DFT results

monoclinic ZrInCuTe3 [P21/m, No. 11] by r2SCAN+rVV10 shifted to the HSE06 gap -> calculated blueshift of the absorption onset from the bandgap 0.26 eV, photon energy hν at the 10 per micron onset of direct absorption 0.83 eV, α_dir(589 nm) 45 per μm, limiting efficiency of a 0.5-micrometre-thick solar cell based on the direct absorption spectrum 1.9 %
monoclinic Np2AgK3Se6 [C2/m, No. 12] by r2SCAN+rVV10 -> absolute value of the spin moment μS at the Np site (SOC included) 2.89 μB